Simulation summary

BePb₇I₁₆ (#8) was studied in r2SCAN+rVV10, where its density equals 5.69 g/cm³, its energy above competing phases equals 33 meV/atom and its cohesive energy equals 2.70 eV/atom.
FeSbO₄ (#88) was studied in r2SCAN+U, where its density equals 6.01 g/cm³ and its energy above competing phases equals -80 meV/atom. Experimentally, FeSbO4 (rutile, P42/mnm) has a density of 6 g/cm³ (powder).
Within r2SCAN meta-GGA, InAg₂ (#63) is found to have a density of 9.66 g/cm³, a cohesive energy of 2.76 eV/atom and a states at Fermi level of 0.269 per eV per atom.
MnMoSi (#38) was studied in r2SCAN meta-GGA, where its density equals 7.78 g/cm³, its energy above competing phases equals 142 meV/atom, its cohesive energy equals 4.73 eV/atom and its states at Fermi level equals 0.49 per eV per atom.
TcUK₂O₆ (#225) was studied in r2SCAN meta-GGA, where its density equals 6.17 g/cm³ and its cohesive energy equals 5.57 eV/atom.
Within r2SCAN+rVV10, PdAuTe4 (P2/m) is found to have a density of 8.70 g/cm³, an energy above competing phases of 3 meV/atom, a cohesive energy of 3.25 eV/atom and a states at Fermi level of 0.49 per eV per atom.
Within GGA-PBE, CoGeTe (#14) is found to have a density of 7.84 g/cm³, an energy above competing phases of -9 meV/atom and a cohesive energy of 3.94 eV/atom.
Within GGA-PBE, Ta₄HfFeO₁₃ (#8) is found to have a density of 7.25 g/cm³, an energy above competing phases of 33 meV/atom, a cohesive energy of 7.17 eV/atom and a states at Fermi level of 0.25 per eV per atom.
rock-salt SnSb (Fm-3m) was studied in GGA-PBE, where its density equals 6.74 g/cm³, its energy above competing phases equals 7 meV/atom, its cohesive energy equals 2.93 eV/atom and its states at Fermi level equals 0.46 per eV per atom. In the lab, it shows a density of 6.94 g/cm³ (B1).
AlRh₃Fe₈ (#6) was studied in r2SCAN meta-GGA, where its density equals 8.60 g/cm³, its cohesive energy equals 5.04 eV/atom and its states at Fermi level equals 0.428 per eV per atom.
Within rev-vdW-DF2, OsSr₂N₃ (#71) is found to have a density of 7.04 g/cm³, an energy above competing phases of -6 meV/atom and a states at Fermi level of 0.07 per eV per atom.
LiPN₂ (#122) was studied in r2SCAN meta-GGA, where its density equals 2.95 g/cm³, its energy above competing phases equals -212 meV/atom and its cohesive energy equals 4.60 eV/atom.
Within r2SCAN meta-GGA, Ru₃LaC (#221) is found to have a density of 10.10 g/cm³, an energy above competing phases of 141 meV/atom, a cohesive energy of 6.13 eV/atom and a states at Fermi level of 0.48 per eV per atom.
MoO3 (P31c) was studied in r2SCAN+rVV10, where its density equals 4.05 g/cm³, its energy above competing phases equals 25 meV/atom and its cohesive energy equals 5.71 eV/atom. Experimentally, MoO3 (Pnma) has a density of 4.69 g/cm³ (298 K). Experimentally, MoO3 (orthorhombic, Pnma) has a cohesive energy of 2136 kJ/mol (atomization energy at 0 K).
Within r2SCAN meta-GGA, YScGe3S (Cmcm) is found to have a density of 5.40 g/cm³, an energy above competing phases of 48 meV/atom, a cohesive energy of 4.83 eV/atom and a states at Fermi level of 0.40 per eV per atom.
OsBa₂O₆ (#164) was studied in GGA-PBE, where its density equals 7.04 g/cm³, its energy above competing phases equals -90 meV/atom and its cohesive energy equals 5.38 eV/atom.